DFT results

| formula | space group | functional | remark | result |
|---|---|---|---|---|
| MnRhZnSn | I-4m2 | r2SCAN | - | conventional cell volume 125.5 Å³; number of atoms in the cell 8 |
| In$_{2}$B$_{3}$N$_{5}$ | I-4m2 | r2SCAN | - | unit cell volume (20 atoms) 181.9 Å³ |
| ThNi$_{2}$Sn$_{2}$ | P4/nmm | r2SCAN | - | conventional cell volume (Z = 2) 196.8 Å³; volume per atom 19.68 Å³ |
| Ne | Pm-3n | HSE06+D3 | doubtful: two programs disagree under rVV10 | unit-cell volume 153.7 Å³; number of atoms in the cell 8; volume per atom 19.21 Å³ |
| CsVOBrCl$_{3}$ | P1 | HSE06 | - | unit cell volume 223.7 Å³; number of atoms in the cell 7; volume per atom 31.96 Å³ |
| CsCaPO$_{4}$ | P6$_{3}$ | r2SCAN | - | volume of the conventional unit cell 270.8 Å³; number of formula units Z 2 |
| Ni$_{4}$InSn$_{2}$Sb | Pmm2 | HSE06 | - | unit cell volume (Z = 1) 128.5 Å³ |
| RhCo$_{3}$ | Pmm2 | MACE-MPA-0 (machine-learned potential) | - | volume of the unit cell (4 atoms) 47.67 Å³ |
| Mg$_{3}$NbFe$_{8}$ | R3m | r2SCAN | - | volume of the unit cell (hexagonal axes) 504.7 Å³; number of formula units Z 3; volume per atom 14.02 Å³ |
| SrCaYBiO$_{6}$ | P-1 | r2SCAN | - | unit cell volume 287.2 Å³; number of formula units Z 2; volume per atom 14.36 Å³ |
| ZrVCSn | P3m1 | PET-OMat-S (machine-learned potential) | - | unit-cell volume (Z = 1) 78.00 Å³ |
| Ti2Pd2Sn | R-3m | r2SCAN+D3(BJ)-ATM | - | cell volume V (hexagonal axes, Z = 3) 247.0 Å³ |